Computed values

Formula & Space group & Theory & Volume of the unit cell (16 atoms) [Å³] \\
\hline
Co$_{5}$GaC$_{2}$ & Immm & DFT (PBEsol) & 149.4 \\